{"compound": "Ba3Sb2", "space_group": "P-3m1", "method": "r2SCAN+rVV10", "vibrational entropy (50 K) [J/(mol K)]": 59.0, "vibrational entropy (100 K) [J/(mol K)]": 128.0, "vibrational entropy (200 K) [J/(mol K)]": 209.0, "vibrational entropy (298 K) [J/(mol K)]": 258.0, "vibrational entropy (600 K) [J/(mol K)]": 344.5, "vibrational entropy (1000 K) [J/(mol K)]": 408.0}
{"compound": "BiScS3", "space_group": "R3c", "method": "r²SCAN", "vibrational entropy (50 K) [J/(mol K)]": 21.5, "vibrational entropy (100 K) [J/(mol K)]": 58.5, "vibrational entropy (200 K) [J/(mol K)]": 122.0, "vibrational entropy (298 K) [J/(mol K)]": 166.0, "vibrational entropy (600 K) [J/(mol K)]": 250.0, "vibrational entropy (1000 K) [J/(mol K)]": 313.0}